Simulation summary

Sc6S5 [C2/m] was studied in r²SCAN, where its ratio of the second-greatest to the greatest of the three principal plasma energies equals 0.99, its share of sunlight that a flat surface absorbs equals 35 %, its transmittance of daylight through a film 10 nm thick equals 48 %, its plasmonic quality −ε1/ε2 at 633 nm equals 1.10, its reflectance at 633 nm equals 69 % and its contrast of the reflectance between polarisations at 633 nm equals 3 points. BaMg5Au3 [#63] was studied in r²SCAN, where its ratio of the second-greatest to the greatest of the three principal plasma energies equals 0.88, its share of sunlight that a flat surface absorbs equals 27 %, its transmittance of daylight through a film 10 nm thick equals 34 %, its plasmonic quality −ε1/ε2 at 633 nm equals 1.09, its reflectance at 633 nm equals 72 % and its contrast of the reflectance between polarisations at 633 nm equals 12 points. Ca3Ni4Sn4 [#217] was studied in r²SCAN, where its ratio of the second-greatest to the greatest of the three principal plasma energies equals 1, its share of sunlight that a flat surface absorbs equals 46 %, its transmittance of daylight through a film 10 nm thick equals 30 %, its plasmonic quality −ε1/ε2 at 633 nm equals 0.07, its reflectance at 633 nm equals 50 % and its contrast of the reflectance between polarisations at 633 nm equals 0 points. Ga3SiO6 [#148] was studied in r²SCAN (remark: only rough, in a semimetal), where its ratio of the second-greatest to the greatest of the three principal plasma energies equals 0.90.